{"formula": "Sn3Ca9N2", "sg": "P-3m1, #164", "case": "T = 600 K", "xc": "r2SCAN meta-GGA", "remark": "metallic, and in good metals electrons carry most of the heat; the lattice part leaves out scattering by electrons, so may be too high", "lattice thermal conductivity (a) [W/(m K)]": 1.6, "lattice thermal conductivity (b) [W/(m K)]": 1.6, "lattice thermal conductivity (c) [W/(m K)]": 1.5}
{"formula": "GeP2S6", "sg": "R3, #146", "case": "T = 600 K", "xc": "r²SCAN+rVV10", "lattice thermal conductivity (a) [W/(m K)]": 4.1, "lattice thermal conductivity (b) [W/(m K)]": 4.1, "lattice thermal conductivity (c) [W/(m K)]": 0.98}
{"formula": "tristrontium tungstate", "sg": "R-3, #148", "case": "T = 600 K", "xc": "r2SCAN meta-GGA", "lattice thermal conductivity (a) [W/(m K)]": 2.9, "lattice thermal conductivity (b) [W/(m K)]": 2.9, "lattice thermal conductivity (c) [W/(m K)]": 2.5}
{"formula": "Sn2MnBa3O9", "sg": "P-3m1, #164", "case": "T = 300 K", "xc": "r²SCAN+U", "lattice thermal conductivity [W/(m K)]": 6.8, "isotopically pure lattice thermal conductivity [W/(m K)]": 6.9, "lattice thermal conductivity in 100 nm grains [W/(m K)]": 4.4, "lattice thermal diffusivity [mm²/s]": 2.7, "isochoric heat capacity [MJ/(m³ K)]": 2.56, "heat capacity weighted anharmonic linewidth percent of frequency": 2.1}
{"formula": "BaCo2(PO4)2", "sg": "R-3", "case": "at 300 K", "xc": "r²SCAN+U", "lattice thermal conductivity [W/(m K)]": 3.9, "isotopically pure lattice thermal conductivity [W/(m K)]": 3.9, "lattice thermal conductivity in 100 nm grains [W/(m K)]": 3.0, "lattice thermal diffusivity [mm²/s]": 1.7, "isochoric heat capacity [MJ/(m³ K)]": 2.34, "heat capacity weighted anharmonic linewidth percent of frequency": 2.1}
{"formula": "La4N2S3", "sg": "C2/c, #15", "case": "T = 600 K", "xc": "r2SCAN meta-GGA", "lattice thermal conductivity (a) [W/(m K)]": 0.96, "lattice thermal conductivity (b) [W/(m K)]": 1.1, "lattice thermal conductivity (c) [W/(m K)]": 1.0}
{"formula": "Ca2Nb2O7", "sg": "C2/m", "case": "at 300 K", "xc": "r2SCAN meta-GGA", "lattice thermal conductivity (a) [W/(m K)]": 5.7, "lattice thermal conductivity (b) [W/(m K)]": 4.2, "lattice thermal conductivity (c) [W/(m K)]": 4.9}
{"formula": "Zr3FeF15", "sg": "R-3c, #167", "case": "T = 300 K", "xc": "r²SCAN+U", "lattice thermal conductivity (a) [W/(m K)]": 3.0, "lattice thermal conductivity (b) [W/(m K)]": 3.0, "lattice thermal conductivity (c) [W/(m K)]": 4.8}
{"formula": "In2Ba3As4", "sg": "C2/c, #15", "case": "T = 600 K", "xc": "r²SCAN+rVV10", "lattice thermal conductivity [W/(m K)]": 0.61, "isotopically pure lattice thermal conductivity [W/(m K)]": 0.61, "lattice thermal conductivity in 100 nm grains [W/(m K)]": 0.52, "lattice thermal diffusivity [mm²/s]": 0.47, "isochoric heat capacity [MJ/(m³ K)]": 1.28, "heat capacity weighted anharmonic linewidth percent of frequency": 5.0}
{"formula": "AlMnO3", "sg": "P-1, #2", "case": "T = 600 K", "xc": "r²SCAN+U", "lattice thermal conductivity (a) [W/(m K)]": 8.7, "lattice thermal conductivity (b) [W/(m K)]": 8.2, "lattice thermal conductivity (c) [W/(m K)]": 9.3}
{"formula": "silver lanthanum molybdate", "sg": "I-4, #82", "case": "T = 600 K", "xc": "r2SCAN meta-GGA", "lattice thermal conductivity [W/(m K)]": 1.1, "isotopically pure lattice thermal conductivity [W/(m K)]": 1.1, "lattice thermal conductivity in 100 nm grains [W/(m K)]": 1.1, "lattice thermal diffusivity [mm²/s]": 0.42, "isochoric heat capacity [MJ/(m³ K)]": 2.74, "heat capacity weighted anharmonic linewidth percent of frequency": 7.4}
{"formula": "GaCoLa2O6", "sg": "R-3, #148", "case": "T = 300 K", "xc": "r²SCAN+U", "lattice thermal conductivity (a) [W/(m K)]": 3.0, "lattice thermal conductivity (b) [W/(m K)]": 3.0, "lattice thermal conductivity (c) [W/(m K)]": 3.9}
{"formula": "ZrGeSe3S", "sg": "Cmc21", "case": "at 600 K", "xc": "r²SCAN+rVV10", "lattice thermal conductivity (a) [W/(m K)]": 7.8, "lattice thermal conductivity (b) [W/(m K)]": 0.69, "lattice thermal conductivity (c) [W/(m K)]": 2.0}
{"formula": "Sc2BaS4", "sg": "Cmcm, #63", "case": "T = 600 K", "xc": "r2SCAN meta-GGA", "lattice thermal conductivity (a) [W/(m K)]": 1.9, "lattice thermal conductivity (b) [W/(m K)]": 1.1, "lattice thermal conductivity (c) [W/(m K)]": 1.6}
{"formula": "Sc2Se3O10", "sg": "P2_1/c, #14", "case": "T = 300 K", "xc": "r2SCAN meta-GGA", "lattice thermal conductivity (b) [W/(m K)]": 1.1, "lattice thermal conductivity (c) [W/(m K)]": 0.77}
{"formula": "LiLaC2N4", "sg": "P2_1/m, #11", "case": "T = 600 K", "xc": "r2SCAN meta-GGA", "lattice thermal conductivity (a) [W/(m K)]": 2.2, "lattice thermal conductivity (b) [W/(m K)]": 2.2, "lattice thermal conductivity (c) [W/(m K)]": 2.1}
{"formula": "Cu2Sb-type manganese aluminum germanide", "case": "T = 600 K", "xc": "r2SCAN meta-GGA", "remark": "metallic, and in good metals electrons carry most of the heat; by PBEsol, their part is 17 W/(m K) at 300 K; the lattice part leaves out scattering by electrons, so may be too high", "lattice thermal conductivity [W/(m K)]": 5.1, "isotopically pure lattice thermal conductivity [W/(m K)]": 5.2, "lattice thermal conductivity in 100 nm grains [W/(m K)]": 3.7, "lattice thermal diffusivity [mm²/s]": 1.9, "isochoric heat capacity [MJ/(m³ K)]": 2.72, "heat capacity weighted anharmonic linewidth percent of frequency": 2.4}
{"formula": "CrLaS3", "sg": "Pnma, #62", "case": "T = 300 K", "xc": "r2SCAN meta-GGA", "lattice thermal conductivity (a) [W/(m K)]": 3.5, "lattice thermal conductivity (b) [W/(m K)]": 7.7, "lattice thermal conductivity (c) [W/(m K)]": 3.9}
{"formula": "GaCa6N5", "sg": "P6_3/mcm, #193", "case": "T = 600 K", "xc": "r2SCAN meta-GGA", "lattice thermal conductivity (a) [W/(m K)]": 1.9, "lattice thermal conductivity (b) [W/(m K)]": 1.9, "lattice thermal conductivity (c) [W/(m K)]": 2.1}
{"formula": "RhCaSr2O6", "sg": "P2_1/c, #14", "case": "T = 600 K", "xc": "r2SCAN meta-GGA", "lattice thermal conductivity [W/(m K)]": 1.4, "isotopically pure lattice thermal conductivity [W/(m K)]": 1.4, "lattice thermal conductivity in 100 nm grains [W/(m K)]": 1.3, "lattice thermal diffusivity [mm²/s]": 0.50, "isochoric heat capacity [MJ/(m³ K)]": 2.86, "heat capacity weighted anharmonic linewidth percent of frequency": 7.5}
{"formula": "LiCdBO3", "sg": "P-6", "case": "at 300 K", "xc": "r2SCAN meta-GGA", "lattice thermal conductivity [W/(m K)]": 7.1, "isotopically pure lattice thermal conductivity [W/(m K)]": 7.3, "lattice thermal conductivity in 100 nm grains [W/(m K)]": 4.7, "lattice thermal diffusivity [mm²/s]": 2.8, "isochoric heat capacity [MJ/(m³ K)]": 2.56, "heat capacity weighted anharmonic linewidth percent of frequency": 2.5}
{"formula": "CuPtO2", "sg": "Pmna", "case": "at 600 K", "xc": "r2SCAN meta-GGA", "lattice thermal conductivity (a) [W/(m K)]": 22, "lattice thermal conductivity (b) [W/(m K)]": 16, "lattice thermal conductivity (c) [W/(m K)]": 21}
{"formula": "Ba2Ge", "sg": "Pnma, #62", "case": "T = 600 K", "xc": "r2SCAN meta-GGA", "lattice thermal conductivity (a) [W/(m K)]": 0.46, "lattice thermal conductivity (b) [W/(m K)]": 0.46, "lattice thermal conductivity (c) [W/(m K)]": 0.48}
{"formula": "CuCo3P4O16", "sg": "Pm, #6", "case": "T = 300 K", "xc": "r²SCAN+U", "lattice thermal conductivity (a) [W/(m K)]": 2.6, "lattice thermal conductivity (b) [W/(m K)]": 4.6, "lattice thermal conductivity (c) [W/(m K)]": 3.0}